Simulation summary

At the r²SCAN+rVV10 level, 2H-niobium disulfide shows a cell volume of 117.3 Å³, a number of atoms in the cell of 6 and a volume per atom of 19.55 Å³.
At the PBE+D4 level, β-InSe (P63/mmc) shows a volume of the conventional unit cell (Z = 4) of 237.5 Å³.
At the HISS level, Al7P6Sb (R3m) shows a unit-cell volume (hexagonal axes) of 899.8 Å³ and a number of atoms in the cell of 42.
At the r2SCAN level, FeBe2Si2 (No. 12) shows a cell volume (Z = 4) of 216.4 Å³ and a volume per atom of 10.82 Å³.
At the r²SCAN+rVV10 level, HfZrCS (R3m) shows a unit cell volume (hexagonal axes) of 180.8 Å³ and a number of atoms in the cell of 12.
According to r2SCAN, lanthanum monotelluride (No. 139) has a cell volume (4 atoms) of 136.9 Å³ and a volume per atom of 34.24 Å³.
According to vdW-DF3-opt2, C28H16N2 (No. 15) (remark: doubtful: the cell isn't fully relaxed) has a unit cell volume of 1791 Å³, a number of atoms in the cell of 184 and a volume per atom of 9.733 Å³.
At the r2SCAN level, Sc5Bi4Se (No. 166) shows a unit cell volume (hexagonal axes) of 771.3 Å³, a number of atoms in the cell of 30 and a volume per atom of 25.71 Å³.
At the PBEsol level, NbRuAs (No. 216) shows a unit cell volume of 205.7 Å³ and a number of atoms in the cell of 12.
According to PBEsol, Mg4CoCu3 (P4/mmm) has a cell volume V (8 atoms) of 117.1 Å³.
According to r2SCAN, CoIrZn (No. 107) has a cell volume V (Z = 2) of 76.86 Å³.
According to Stillinger-Weber (force field), Hg2Zn8SeS5Te4 (R3m) has a unit cell volume (hexagonal axes) of 1459 Å³, a number of formula units Z of 3 and a volume per atom of 24.32 Å³.
According to PET-OMat-S (machine-learned potential), Ta4VNi (No. 38) has a cell volume V (Z = 2) of 195.0 Å³.
At the LDA level, KZnCO3F (No. 187) shows a unit-cell volume (Z = 1) of 82.79 Å³.
According to HISS, Nb3Cr (No. 123) has a cell volume V of 65.31 Å³, a number of formula units Z of 1 and a volume per atom of 16.33 Å³.
According to BEEF-vdW, Tl2LiAgI2Cl2 (Pmm2) has a volume of the unit cell of 276.7 Å³ and a number of atoms in the cell of 8.
At the r²SCAN+SOC level, ordered Sn0.5Ge0.5Si4C (No. 8) (remark: doubtful: it relaxed to a cell whose proportions differ from the given one's by over 8%) shows a volume of the conventional unit cell of 438.9 Å³ and a number of atoms in the cell of 24.
At the MACE-MPA-0 (machine-learned potential) level, Pb2ZrSnO6 (P4/mmm) shows a cell volume V of 144.3 Å³ and a number of atoms in the cell of 10.
At the PBEsol level, Ti8C2N3 (No. 12) shows a volume of the conventional unit cell (Z = 2) of 301.3 Å³ and a volume per atom of 11.59 Å³.
According to PBEsol, BAlN2 (No. 156) has a cell volume V (Z = 1) of 32.96 Å³.
At the B3LYP level, MgTa2N4 (No. 9) shows a volume of the unit cell (Z = 4) of 352.0 Å³ and a volume per atom of 12.57 Å³.
According to r2SCAN, YAg4Ga2 (Cmmm) has a unit-cell volume of 264.9 Å³ and a number of formula units Z of 2.
At the PBE level, K3NiSi4 (No. 59) shows a cell volume (Z = 2) of 449.9 Å³ and a volume per atom of 28.12 Å³.
At the PBE level, theta-Ga2Cu shows a unit cell volume of 51.47 Å³ and a number of atoms in the cell of 3.
According to r2SCAN, Sc2YAlO6 (R-3) has a conventional cell volume (hexagonal axes, Z = 3) of 352.8 Å³.
At the r2SCAN level, Pd3Ni2GeSi4 (No. 38) shows a volume of the unit cell of 287.2 Å³ and a number of formula units Z of 2.
At the r2SCAN level, Mg2PAt (No. 122) shows a cell volume V (16 atoms) of 503.8 Å³.
According to MACE-MPA-0 (machine-learned potential), Fe2CoPtB2 (Fmm2) has a cell volume V of 235.1 Å³, a number of formula units Z of 4 and a volume per atom of 9.797 Å³.
At the r2SCAN level, Li8SF6 (No. 148) shows a unit cell volume (hexagonal axes, Z = 3) of 468.6 Å³.
At the r²SCAN+rVV10 level, C14H15N3OS2 (No. 2) shows a volume of the conventional unit cell (Z = 2) of 667.8 Å³ and a volume per atom of 9.540 Å³.
At the r²SCAN+rVV10 level, Co3VSe4 (R3m) shows a volume of the conventional unit cell (hexagonal axes, 24 atoms) of 485.8 Å³.
According to PET-OMat-S (machine-learned potential), PtPd2Bi3 (No. 167) has a conventional cell volume (hexagonal axes, Z = 6) of 841.7 Å³.